Calculated properties

compound  space group  system  functional  result
Ti2GeC MAX phase (0001) surface  P6_3/mmc  top layer Ti, then C  DFT (r2SCAN)  work function 4.67 eV
benitoite-type KCaP3O9  -  -  DFT (r2SCAN)  net magnetic moment μ 0.00 Bohr magnetons per atom